{"formula": "LaCeO2Cl2", "sg": "P4mm", "xc": "r2SCAN+U", "formation enthalpy [eV/atom]": -3.5}
{"formula": "LaPtAu2", "sg": "I4/mmm", "xc": "HSE06", "formation enthalpy [eV/atom]": -0.7}
{"formula": "V2IrRh5", "sg": "I4/mmm", "xc": "RPA@r2SCAN", "formation enthalpy [eV/atom]": -0.5}
{"formula": "Zn10Si9As12P4Te4", "sg": "I-4", "xc": "r2SCANh", "formation enthalpy [eV/atom]": -0.3}